Simulation summary

Ti6CN2 (space group P42/mnm, No. 136) / r2SCAN / r2SCAN electron-phonon resistivity at 300 K in the lowest-resistivity direction, including any SOC correction 20.19 uOhm cm
Ir2HfSi (space group Cmcm) / r2SCAN / ρ 16.03 g/cm3 / decomposition energy ΔE_d (compound minus competing phases) 23 meV/atom / cohesive energy per atom 7.32 eV atom⁻¹ / total DOS at the Fermi energy 0.57 per eV per atom
NiAl(110) on Al-ended Nb2AlC(0001) (211 MAX structure) / r2SCAN+rVV10 / work of separation 3.19 J/m² / work of adhesion W_ad (at most 2γ_metal) 3.19 J/m² / angle of contact 53.3 degrees / interfacial distance 2.11 angstrom
Ba3V2S8 (space group R-3m, No. 166) / r2SCAN+SOC / spin splitting ΔE_VB 0.00 meV / valence-band linear Rashba/Dresselhaus spin-splitting coefficient 0.00 eV Å / conduction-band spin splitting Δ_c 0.00 meV / linear spin-splitting coefficient of the conduction band 0.00 eV Å
Rb2NaSbCl6 (space group Fm-3m) / r2SCAN+rVV10 / Cl 3p-band center vs. VBM (occupied states) -2.38 eV
SrAu4GaAl8 (space group P4mm, No. 99) / r2SCAN / aluminum 3p occupation number per atom 2.2 / E_F-referenced center of mass of the occupied Al 3p partial DOS -3.74 eV
Sr3In11 (space group Immm, No. 71) / r2SCAN / electrical resistivity along the a axis at 300 K 34 uOhm cm / 300 K resistivity in the b direction 44 uOhm cm / c-axis resistivity at 300 K 35 uOhm cm
VN(100) grown on AlF3(11-20) / r2SCAN+rVV10 / minimum atom–atom distance between film and substrate 1.94 angstrom / interface dipole Δ -2.42 eV
Zr3NbIn2 (space group Cmmm, No. 65) / r2SCAN / formation energy from the elements -0.29 eV atom⁻¹
Zr3Rh2 (space group P4/mmm, No. 123) / r2SCAN (remark: metallic, and in good metals electrons carry most of the heat) / Pugh ratio (K/G) 3.31 / P-wave velocity V_P 4.92 km/s / S-wave velocity V_S 2.28 km/s / average sound speed v_avg 2.57 km/s / Debye temperature 288 K / κ_L,min 0.75 W/m-K
CrAm2O4 (space group I4/mmm, No. 139) / r2SCAN+U / density of states at the Fermi level 0.14 per eV per atom
ordered Cs0.5Na0.5BaI3 (space group R3, No. 146) / r2SCAN+rVV10 / cesium 5p occupation number per atom 6.0 / Cs 5p-band center vs. VBM (occupied states) -6.94 eV / barium 5p occupation number per atom 6.0 / Ba 5p-band center vs. VBM (occupied states) -11.94 eV / iodine 5p occupation number per atom 5.8 / I 5p-band center vs. VBM (occupied states) -0.71 eV
BiMg2ScO6 (space group R3, No. 146), electrons / HSE06+SOC / maximum S²σ/τ at 300 K 2.9 ×10¹⁰ W/(m K² s) / maximum S²σ/τ at 600 K 7.5 ×10¹⁰ W/(m K² s) / maximum S²σ/τ at 900 K 13 ×10¹⁰ W/(m K² s)
YZr3Ir2 (space group Pmc21) / r2SCAN / ρλ product along the least favorable axis 25.7 ×10⁻¹⁶ Ω m²
Mg2V3O8 (space group P63mc, No. 186) / r2SCAN+U / density of states effective mass for electrons 7.9 m0 / 300 K effective density of conduction-band states N_C 5.6e+20 cm^-3 / ΔE to next CB (same spin) 0.00 eV / absolute energy difference between the majority- and minority-spin conduction band edges 0.63 eV / effective mass of holes 14 m0 / valence-band density-of-states effective mass 15 m0
C26H12Br4FeO2S12 (space group C2/c, No. 15) / r2SCAN+D3(BJ) / electronic density of states near the Fermi level (within about 0.4 eV) 0.091 states/eV per atom / spin polarization ratio near the Fermi energy -26.92 % / largest atomic spin magnetic moment 3.843 μB